Simulation summary

At the r2SCAN level, La₂YMg (P4mm) shows a largest local spin moment inside an integration sphere of 0.28 μ_B.
At the r2SCAN level, RbZn₂F₆ (P3̄1m) shows a mean atomic volume of 16.3 Å³/atom.
At the GLLB-SC level, GaGe3C3N (Pm) (on the lattice of GaSi3C3N) shows a calculated E_gap of 3.46 eV.
According to PBEsol, HfNiSi2 (P4/nmm) has a ΔE_f of -0.71 eV per atom.
At the r2SCAN level, Ta₂Ni₂Pt (P4/mbm) shows a resistivity–mean free path product along the worst axis of 26.4 ×10⁻¹⁶ Ω m².
At the r2SCAN level, K₂ZnH₄ (Pnma) shows a calculated E_gap of 4.65 eV.
According to r2SCAN+U, Sr₂La₂CuMnO₈ (C2/m) has a bulk modulus B_0 of 143 GPa.
At the SevenNet-l3i5 (machine-learned potential) level, La₂Rh₄CoNiB₂ (I4/mmm) (remark: without LO-TO splitting) shows a top zone-centre optical mode of 564 cm-1.
According to HSE06, AgH₂PO₄ (Fdd2) (constrained to the KH₂PO₄ lattice) has an avg. NN distance r_NN of 1.400 Å and a mean Ag-site bond distance (CN = 8) of 2.874 Å.
At the r2SCAN level, Mg₂UO₂(PO₄)₂ (C2/m) shows an electron DOS effective mass of 39 m₀, an effective density of states at the conduction band edge at 300 K of 6.2e+21 per cm³, an energy of the next conduction band above the lowest one of 0.26 eV, a hole mass of 3.9 m₀, an effective hole mass for density of states calculations of 8.1 m₀ and an effective DOS N_v (T = 300 K) of 5.8e+20 per cm³.
According to HSE06, Mg₇Zn (P6̄m2) (remark: doubtful) has a mean density of states in a window of roughly ±0.2 eV centred on E_F of 0.318 states/eV per atom.
According to r2SCAN, the (10-10) surface of YNb3S6 (P63/mcm) (ending in NbS2 over YNbS2, from the bulk band edges) has an E_vac − E_CBM of 3.74 eV.
At the r2SCAN level, Y2Ru2Sn (C2/c) shows a N(E_F) with SOC of 0.28 per eV per atom.
At the HSE06 level, an ilmenite-type MgGeO₃(101̄1) slab (outermost layer O, subsurface Ge, from the bulk band edges) shows an E_vac − E_CBM of 3.71 eV.
At the r2SCAN+rVV10 level, CuNb₂Se₄ (P3m1) shows a layer thickness z_max − z_min from atomic coordinates of 10.16 Å, a single-layer strain on separation from the parent crystal of 0.0 %, an interlayer distance in the bulk crystal of 13.30 Å and a min. interlayer contact length of 3.74 Å.
According to r2SCAN, La₂Pd₄AgSn₃ (P4̄m2) has a ΔE_f of -0.77 eV per atom.
According to r2SCAN shifted to the HSE06 gap, alpha-Li₃BN₂ has a long-wavelength limit of the optical refractive index n_∞ of 1.92, an electronic dielectric constant of 3.67, a real refractive index (589 nm) of 1.96, a double refraction at long wavelengths of 0.112, a birefringence at 589 nm of 0.119 and an Abbe number (ν_d) of 28.
According to HSEsol, La₁₂OsMo₁₁N₃₆ (P1) has a calculated band gap with SOC of 1.35 eV, a theoretical density of 5.97 g/cm³ and a decomposition energy (negative if stable) of 86 meV per atom.
According to r2SCAN+U, V₂(PO₄)₃ (P1̄) has an electron effective mass at 10° from [11̄0] of 5.8 m₀, an electron effective mass at 6° from [111] of 9.7 m₀ and an electron effective mass at 21° from [101̄] of 17 m₀.
At the r2SCAN level, CoPd₂S₄ (Imma) shows a reflection dip wavelength λ_dip of 430 nm and a reflectance at the dip minimum of 44 %.
According to r2SCAN, Zr₂Zn₂Ga (C2/m) has a mean atomic volume of 17.9 Å³/atom.
According to r2SCAN+U shifted to the HSE06 gap, Zn₂NiF₆ (C2/m) has a direct-transition absorption onset at α = 1 × 10⁴ cm⁻¹ of 6.36 eV, a calculated blueshift of the absorption onset from the bandgap of 0.43 eV, a direct-transition absorption onset at α = 10 × 10⁴ cm⁻¹ of 7.23 eV, a 589 nm absorption coefficient due to k-conserving transitions of 0.00 per μm and an ideal PCE at 0.5 μm absorber thickness (direct transitions only) of 0.0 %.
At the r2SCAN level, a neutral Si vacancy in Zn2SiO5 (Imm2) shows a change in net spin moment caused by a single vacancy of 0.00 μ_B.
According to r2SCAN, PbBiF₅ (P1) has an electron DOS effective mass of 1.8 m₀, an effective density of states at the conduction band edge at 300 K of 5.8e+19 per cm³, an energy of the next conduction band above the lowest one of 0.34 eV, a hole mass of 4.4 m₀, an effective hole mass for density of states calculations of 7.2 m₀ and an effective DOS N_v (T = 300 K) of 4.8e+20 per cm³.